DFT results

[r²SCAN+rVV10] RbCl4F (C2/c): ⟨q_Bader⟩(Rb) = 0.89 e, ⟨q_Bader⟩(Cl) = -0.07 e, ⟨q_Bader⟩(F) = -0.63 e
[r²SCAN+rVV10] C4H8Br4Si (P-421c): Si 3p electron count per atom (filled states) = 1.9, C 2p electron count per atom (filled states) = 3.4, band center ε_2p − E_VBM of occupied C states = -4.03 eV, H 1s electron count per atom (filled states) = 0.7, band center ε_1s − E_VBM of occupied H states = -5.90 eV, Br 4p electron count per atom (filled states) = 5.1
[rVV10] IrMn (P4/mmm, No. 123), shear strain of +2.4% between the [110] and [001] directions: density of states within about 0.4 eV of the Fermi energy = 1.045 states/eV per atom, E_strained − E_unstrained = 4.873 meV per atom, shear stress component = 4.817 GPa
[r²SCAN+rVV10] MnPd3Te8 (C2/m, No. 12): N(EF) with SOC = 0.49 per eV per atom
[PET-MAD-S 1.6 (machine-learned potential)] In2B2PSb3 (P3m1, No. 156): volume per atom = 23.4 Å³/atom
[r²SCAN with HSE06 band edges] Ag2HgSiSe2S2 (Fmm2, No. 42), V_Se center, optimal growth conditions for forming the defect (remark: further charges may be stable): defect formation energy of the +2 charge state for EF at the valence band edge = 0.65 eV, defect formation energy of the 0 charge state for EF at the valence band edge = 1.27 eV
[r2SCAN meta-GGA] TiMoC2 (I4_1/amd, No. 141): volume per atom = 10.2 Å³/atom
[r2SCAN meta-GGA] Ti3FePd12 (P-6m2, No. 187): largest sphere-integrated spin magnetisation = 3.65 μB